Computed values

r2SCAN0 run on AuCsS (Cmcm) finished: calculated lowest direct band-gap energy E_dir = 3.888 eV
r²SCAN run on BaNb2F12 (P1) finished: E_f = -3.6 eV/atom